crystal & space group & method & result \\
\hline
Na2Mg2O3 & P21/c & r2SCAN & electron occupation of the 2p subshell per oxygen atom 5.5; normalized first moment of the occupied O 2p projected density of states about the VBM -1.13 eV \\
PdAu$_8$Zn$_2$ & C2/m, No. 12 & r2SCAN & EFG V$_{zz}$ (Pd) 0.87 ×10²¹ V/m²; asymmetry parameter η of the Pd EFG tensor 0.75; absolute value of eQV_zz/h at the palladium nucleus 13.9 MHz; Pd NQR frequency ν$_{NQR}$ (highest line) 3.82 MHz; EFG V$_{zz}$ (Zn) 1.69 ×10²¹ V/m²; asymmetry parameter η of the Zn EFG tensor 0.91 \\
Ca$_5$Ga & P4/mmm, No. 123 & r2SCAN & Ca-3d N(E$_F$) per eV per Ca atom 0.63; Ga-4s N(E$_F$) per eV per Ga atom 0.057; Ga-4p N(E$_F$) per eV per Ga atom 0.60 \\
KFeBr3 & Pnma & r²SCAN+U+rVV10 & phonon free energy F$_{ph}$(50 K) 20 meV per atom; phonon free energy F$_{ph}$(100 K) 14 meV per atom; phonon free energy F$_{ph}$(200 K) -14 meV per atom; phonon free energy F$_{ph}$(298 K) -52 meV per atom; phonon free energy F$_{ph}$(600 K) -215 meV per atom; phonon free energy F$_{ph}$(1000 K) -492 meV per atom \\